- hexagonal Ti3Cr3SnGeSi in #174: r²SCAN magnetic moment per formula unit 5.06 μB
- cubic Nb6RhAu in #200: r²SCAN magnetic moment per formula unit 0.00 μB
- CaPO3F in P21/m: r²SCAN magnetic moment per formula unit 0.00 μB
- orthorhombic Rb2CoPdO4 in #38: r²SCAN+U magnetic moment per formula unit 0.00 μB
- α-Cr2O3: AM05 (remark: not the ground state) magnetic moment per formula unit 6.0 μB
- LaZrO2N in Pnma: GGA-PBE magnetic moment per formula unit 0.00 μB
- orthorhombic MgCo(TeO3)2 in #26: r²SCAN+U magnetic moment per formula unit 0.00 μB
- monoclinic RaPbDyTaO6 in #14: r²SCAN (remark: 4f moments left out) magnetic moment per formula unit 0.00 μB
- orthorhombic Ba2Ga3Sn in #69: r²SCAN magnetic moment per formula unit 0.00 μB
- CaLaO2 in P4/nmm: r²SCAN magnetic moment per formula unit 0.00 μB
- Cs2RbMnCl6 in P-1: r²SCAN+rVV10 (remark: the magnetic order is undecided) magnetic moment per formula unit 4.0 μB
- cubic Co2FeGe in #221: MS-PBEl (remark: another spin order may be lower) magnetic moment per formula unit 5.97 μB